DFT results

crystal  symmetry  method  result
C₇H₈IN  #19  r²SCAN+rVV10  average Bader charge of C 0.00 e; average Bader charge of H 0.14 e; average Bader charge of N -1.23 e; average Bader charge of I 0.08 e
Ga₁₆Mg₁₃  #217  r²SCAN  average Bader charge of Mg 1.45 e; average Bader charge of Ga -1.18 e
Sr₄Ba₂As₃F₂  #139  r²SCAN+rVV10  average Bader charge of Ba 1.26 e; average Bader charge of Sr 1.40 e; average Bader charge of As -2.10 e; average Bader charge of F -0.91 e
Cu2SbTe  P-6m2  r²SCAN  average Bader charge of Cu 0.10 e; average Bader charge of Sb 0.08 e; average Bader charge of Te -0.28 e
Ca4Au3Ge  Pmm2  r²SCAN  average Bader charge of Ca 1.39 e; average Bader charge of Au -1.40 e; average Bader charge of Ge -1.38 e
AcCd5  P6/mmm  r²SCAN  average Bader charge of Ac 1.56 e; average Bader charge of Cd -0.31 e
Sc₂YAs  #63  r²SCAN  average Bader charge of Y 1.09 e; average Bader charge of Sc 0.63 e; average Bader charge of As -2.35 e
SrCaAu4Zn2  R-3m  r²SCAN  average Bader charge of Sr 1.44 e; average Bader charge of Ca 1.46 e; average Bader charge of Au -0.93 e; average Bader charge of Zn 0.40 e
NdKS₂  #166  r²SCAN+rVV10  average Bader charge of K 0.81 e; average Bader charge of Nd 1.96 e; average Bader charge of S -1.38 e
Pu₂LaCs₃Te₆  #12  r²SCAN+rVV10  average Bader charge of Cs 0.76 e; average Bader charge of La 1.76 e; average Bader charge of Pu 1.63 e; average Bader charge of Te -1.22 e
PuLi₂Rb₃F₉  #164  r²SCAN+U  average Bader charge of Rb 0.90 e; average Bader charge of Li 0.92 e; average Bader charge of Pu 2.68 e; average Bader charge of F -0.80 e
InNi₂₁B₂₀  #221  r²SCAN  average Bader charge of Ni 0.22 e; average Bader charge of In 0.61 e; average Bader charge of B -0.26 e
In₂ZnCsCl₅  #140  r²SCAN+rVV10  average Bader charge of Cs 0.86 e; average Bader charge of Zn 1.15 e; average Bader charge of In 0.81 e; average Bader charge of Cl -0.73 e
Mn₈MoSc₃  #1  r²SCAN  average Bader charge of Sc 1.45 e; average Bader charge of Mo -0.38 e; average Bader charge of Mn -0.50 e
InY₂Ge₂  #65  r²SCAN  average Bader charge of Y 1.56 e; average Bader charge of In -0.79 e; average Bader charge of Ge -1.16 e
NiTiGe₂  #129  r²SCAN  average Bader charge of Ti 1.37 e; average Bader charge of Ni -0.29 e; average Bader charge of Ge -0.54 e